DFT results

Boltzmann equation in PET-MAD, on a structure that the potential relaxed and DFT didn't gives the potassium barium aluminum telluride KBa2AlTe4 (space group P-421c) (temperature: 300) an isotropic average of the lattice thermal conductivity κ_l at 300 K from MLP-based BTE calculations of 0.58 W m⁻¹ K⁻¹, a lattice thermal conductivity along the most conductive direction at 300 K from the Boltzmann transport equation with a machine-learned potential of 0.70 W m⁻¹ K⁻¹, a lattice contribution to the thermal conductivity at 300 K, minimized over direction (Boltzmann equation, ML interatomic potential) of 0.32 W m⁻¹ K⁻¹, a ratio of κ_L along the most conductive direction to that along the least conductive at 300 K (Boltzmann transport, ML interatomic potential) of 2.19, an average lattice thermal conductivity without isotope scattering at 300 K from the Boltzmann transport equation with a machine-learned interatomic potential of 0.58 W m⁻¹ K⁻¹ and a phonon ⟨Γ/ω⟩ at 300 K (MLIP, BTE) of 3.80 %.